First-principles data

Sc2Pd2In (#127) was studied in r²SCAN, where its shear modulus equals 41.0 GPa, its Young's modulus equals 109 GPa, its Poisson's ratio σ equals 0.33, its D_calc equals 7.31 g/cm^3, its bulk modulus equals 108 GPa and its A^U equals 0.06.

Mn2InC (#194) was studied in r²SCAN, where its net magnetization equals 0.0 μ_B/atom.

Sc6PdCu2 (Immm) was studied in r²SCAN, where its per-atom electron population of the occupied Sc(3d) states equals 1.9, its EF-referenced center of mass of the occupied Sc 3d partial DOS equals -1.33 eV, its per-atom electron population of the occupied Pd(4d) states equals 9.3, its EF-referenced center of mass of the occupied Pd 4d partial DOS equals -3.61 eV, its per-atom electron population of the occupied Cu(3d) states equals 9.7 and its EF-referenced center of mass of the occupied Cu 3d partial DOS equals -3.59 eV.

Within r2SCAN+rVV10, Na3La3PaS8 (R-3m) is found to have a size of the La NMR quadrupolar coupling CQ of 36.9 MHz and a highest La NQR frequency of 7.86 MHz.

Mobile holes (h⁺) in fibrous red elemental phosphorus was studied in r2SCAN+SOC, where its Seebeck coefficient α for a doping density of 1e+18/cm³ at room temperature equals 553 μV/K, its Seebeck coefficient α for a doping density of 1e+19/cm³ at room temperature equals 358 μV/K, its Seebeck coefficient α for a doping density of 1e+20/cm³ at room temperature equals 186 μV/K and its Seebeck coefficient α for a doping density of 1e+21/cm³ at room temperature equals 61 μV/K.

ordered ZrGe0.5Si0.5Se (#115) was studied in r²SCAN, where its DOS at the Fermi level equals 0.095 per eV per atom.

Interstitial O in Ca2Ge3O8 (C2/m) was studied in r2SCAN with HSE06 band edges, where its 0–0 transition energy for hole capture starting from charge state -2 equals 3.20 eV, its relaxation energy for hole capture in charge state -2 equals 1.40 eV, its mean phonon energy Eph for capture of a hole by the -2 charge state equals 45 meV, its lower-bound Huang-Rhys factor for capture of a hole by the defect with charge -2 equals 31.2, its classical energy barrier for hole capture by multiphonon emission at charge -2 equals 0.58 eV and its peak photon energy emitted if hole capture by the -2 charge state is radiative equals 1.80 eV.

the Zr4Ir (110) surface (#87) was studied in r²SCAN, where its surface energy γ equals 1.6 J m⁻².

BaLaPdSe3 (#63) was studied in r2SCAN+rVV10, where its volume-normalised absorption cross-section of a small spherical particle in water over 400–700 nm equals 4.3 μm²/μm³ and its volume-normalised absorption cross-section of a small spherical particle in water over 700–1350 nm equals 7.9 μm²/μm³.

Ga vacancy in BaSr2GaO4F (I4/mcm) was studied in r2SCAN with HSE06 band edges, where its FWHM at room temperature of the luminescence from electron capture by a centre of charge -2 equals 0.63 eV.

Within r²SCAN, La2AgZn2 (#127) is found to have a reflectivity (450 nm) of 61 %, a reflectivity (550 nm) of 67 %, a reflectivity (633 nm) of 66 % and a reflectivity (650 nm) of 66 %.

Within HSE06+SOC, mobile holes (h⁺) in magnesium tetrahydroborate (Mg(BH4)2) (#102) is found to have a Seebeck coefficient α for a doping density of 1e+18/cm³ at 900 K of 854 μV/K, a Seebeck coefficient α for a doping density of 1e+19/cm³ at 900 K of 655 μV/K, a Seebeck coefficient α for a doping density of 1e+20/cm³ at 900 K of 457 μV/K and a Seebeck coefficient α for a doping density of 1e+21/cm³ at 900 K of 258 μV/K.